Simulation summary

crystal, symmetry, method, remark, result
Cs2BaF4, I4/mmm, SevenNet-l3i5 (machine-learned potential), -, cell volume V 404.0 Å³; number of formula units Z 2
monoclinic RbCu3Br4, P2, r2SCAN+rVV10, -, volume of the unit cell 217.8 Å³; number of formula units Z 1
ZrOHCl, Pmm2, MS2, -, unit cell volume 55.47 Å³; number of atoms in the cell 4; volume per atom 13.87 Å³
hexagonal Y3AgZn3Si2, P-62m, DFT (PBEsol), -, unit-cell volume (Z = 1) 169.3 Å³; volume per atom 18.81 Å³
orthorhombic KNbS3, Amm2, PET-OMAD-S (machine-learned potential), -, cell volume 230.2 Å³; number of formula units Z 2
tetragonal TaAgAl, P4/nmm, DFT (r2SCAN), -, cell volume 201.4 Å³; number of formula units Z 4
tetragonal La2Rh2In, P4/mbm, DFT (r2SCAN), -, volume of the unit cell (10 atoms) 233.9 Å³
ZrSc3Co8Al4, Pm-3m, hybrid DFT (HSE06), doubtful, unit cell volume (16 atoms) 237.5 Å³
NaLiNb2S4, P-3m1, DFT (LDA), -, unit-cell volume 129.0 Å³; number of formula units Z 1; volume per atom 16.12 Å³
Nd2Ni2GeSi, P-6m2, DFT (PBEsol), -, volume of the unit cell 112.3 Å³; number of atoms in the cell 6
C24H32CuN4O6, P-1, r2SCAN+rVV10, -, volume of the unit cell 588.3 Å³; number of formula units Z 1
Cu3WO6, Pa-3, r2SCAN+U, -, volume of the unit cell 940.8 Å³; number of formula units Z 8